Simulation summary

cubic ordered Sr0.25Ca0.75F2 (Pm-3m)
functional: DFT (r2SCAN)
unit-cell volume (12 atoms): 169.2 Å³

perovskite InLaO3
functional: DFT (PBEsol)
unit-cell volume (Z = 4): 278.6 Å³
volume per atom: 13.93 Å³